Calculated properties

Pt4GeSi (P-6m2) by r2SCAN -> volume of the unit cell 92.15 Å³, number of formula units Z 1
Y2MnSbO7 (Imma) by PBE+U -> volume of the unit cell 550.4 Å³, number of formula units Z 4
PdPtAg2Cd4 (P4/mmm) by r2SCAN+rVV10 -> volume of the unit cell (8 atoms) 139.7 Å³
KEuSiS4 (P2_1) by AM05 -> volume of the unit cell 358.5 Å³, number of formula units Z 2, volume per atom 25.61 Å³
Ga4InP3As2 (Cm) by PBEsol -> volume of the unit cell 441.5 Å³, number of formula units Z 2
Hf2Cr2C3 (C2/m) by r2SCAN -> volume of the unit cell 165.1 Å³, number of formula units Z 2, volume per atom 11.79 Å³
MgAu4Sn (F-43m) by r2SCAN -> volume of the unit cell (24 atoms) 476.2 Å³
Li3Cu3Zn2Al6SeS13 (P1) by r2SCAN -> volume of the unit cell (28 atoms) 538.2 Å³
Y3Se2 (R-3m) by r2SCAN+rVV10 -> volume of the unit cell (hexagonal axes) 393.6 Å³, number of formula units Z 3
HfPdSi (Pnma) by PBE -> volume of the unit cell 195.6 Å³, number of atoms in the cell 12, volume per atom 16.30 Å³
Bi2P2TeS (Pmn2_1) by PBEsol -> volume of the unit cell 293.8 Å³, number of formula units Z 2
CuNb (Pm-3m) by PET-OMat-S (machine-learned potential) -> volume of the unit cell (2 atoms) 30.69 Å³
chalcopyrite AgInS2 (I-42d) by r2SCAN -> volume of the unit cell (16 atoms) 393.9 Å³
Ta4W5Sn (R-3m) by r2SCAN -> volume of the unit cell (hexagonal axes) 513.3 Å³, number of atoms in the cell 30
RaCd2Sb2 (P-3m1) by HISS+SOC -> volume of the unit cell (5 atoms) 168.1 Å³
HfTiC2 (Pmmn) by HSE06 -> volume of the unit cell 90.24 Å³, number of atoms in the cell 8
K2NaLiZn2S4 (C222) by WC -> volume of the unit cell 420.4 Å³, number of formula units Z 2
La2CuPdO6 (P2_1/c) by r2SCAN+U -> volume of the unit cell 248.2 Å³, number of atoms in the cell 20
Fe26Pt3 (I4/mmm) by r2SCAN -> volume of the unit cell 705.3 Å³, number of formula units Z 2
Bi2SeSCl2 (Pmc2_1) by rev-vdW-DF2 -> volume of the unit cell (12 atoms) 326.5 Å³
Ca8Ge7SbO24 (P-1) by r2SCANh -> volume of the unit cell (40 atoms) 426.4 Å³
FeCo3B2 (Fmm2) by PET-OMat-S (machine-learned potential) -> volume of the unit cell (24 atoms) 210.1 Å³
CrHf2CN2 (P-3m1) by r2SCAN -> volume of the unit cell 66.06 Å³, number of formula units Z 1
beta-TeO3 by PBEsol -> volume of the unit cell (hexagonal axes, 24 atoms) 280.5 Å³, volume per atom 11.69 Å³
Fe2Cr2O9 (C2/m) by r2SCAN+U -> volume of the unit cell 527.8 Å³, number of atoms in the cell 26
Y3Rh2Ag (P4/mmm) by PBEsol -> volume of the unit cell 123.5 Å³, number of atoms in the cell 6
Na2O (P4_2/mnm) by MACE-MPA-0 (machine-learned potential) -> volume of the unit cell 102.3 Å³, number of atoms in the cell 6
Hf4Zr3N7 (R-3m) by PBEsol -> volume of the unit cell (hexagonal axes) 484.5 Å³, number of formula units Z 3, volume per atom 11.54 Å³
Zr2TiS3H3Br3 (Cm) by rVV10 -> volume of the unit cell (Z = 2) 423.9 Å³
Pb2SnSe2Te (Imm2) by PBEsol -> volume of the unit cell (Z = 2) 352.9 Å³, volume per atom 29.41 Å³
SnSi (F-43m) by r2SCAN -> volume of the unit cell 217.9 Å³, number of atoms in the cell 8
CdAlS2Cl (P2/m) by LDA -> volume of the unit cell (5 atoms) 107.9 Å³